DFT results

compound, space group, system, theory, volume [Å³/atom]
SrThS3, Pnma, -, r²SCAN+rVV10, 25
CsUI6, R-3, -, r²SCAN+U, 48
Ba3Mn2ScO9, P63/mmc, -, r²SCAN+U, 13
RuIr3, Pmmm, -, DFT-PBEsol, 14
CsAlC2O6, R-3, -, DFT-HSE06, 13
RhAsTe, P2_13, -, DFT-r2SCAN, 20
CuCo2As2O8, P-1, -, CHGNet 0.3.0 (machine-learned potential), 13
CuGeF5, Immm, -, DFT-r2SCAN, 13
SrLaAg2Pb2, P-3m1, -, DFT-PBEsol, 28
MgHg4S2Se3, R3m, -0.75% isotropic strain within the (0001) plane, DFT-r2SCAN, 27
In5Ga3Se8, P3m1, +1% axial strain in the [11-20] direction, rev-vdW-DF2, 28
TaNbMo, I4mm, -, DFT-r2SCAN, 17